As2La6Sb3Te (#12)
functional: r2SCAN+rVV10
average atomic basin volume of lanthanum from Bader analysis: 24.0 Å³
average atomic basin volume of antimony from Bader analysis: 43.8 Å³
average atomic basin volume of arsenic from Bader analysis: 37.8 Å³
average atomic basin volume of tellurium from Bader analysis: 42.0 Å³

As4Ni3PdTi3 (#6)
functional: r2SCAN
46 component of the elastic stiffness tensor in Voigt notation: 0.1 GPa

Mg2ZnS3 (Cc), Al on Mg's site, site 4a at 0 0.08 0, in the growth that favours it most
functional: r2SCAN with HSE06 band edges
defect formation energy with EF halfway between the VBM and CBM: -0.50 eV

In2Ti3V (#164)
functional: r2SCAN
average atomic basin volume of titanium from Bader analysis: 13.3 Å³
average atomic basin volume of vanadium from Bader analysis: 17.2 Å³
average atomic basin volume of indium from Bader analysis: 25.5 Å³

Br16Ge5Mn3 (#8)
functional: r2SCAN+U+rVV10
hull distance: 21 meV atom⁻¹
volumetric mass density: 4.29 g/cm³

BiPb2 (#164)
functional: r2SCAN
formation energy: 0.08 eV per atom

B2InLa2Rh5 (#127)
functional: r2SCAN
average atomic basin volume of lanthanum from Bader analysis: 18.0 Å³
average atomic basin volume of rhodium from Bader analysis: 17.5 Å³
average atomic basin volume of indium from Bader analysis: 18.6 Å³
average atomic basin volume of boron from Bader analysis: 8.2 Å³

ClO8Si2Sm3 (#62)
functional: r2SCAN
remark: 4f levels left out
hull distance: 0.0 meV atom⁻¹
volumetric mass density: 5.62 g/cm³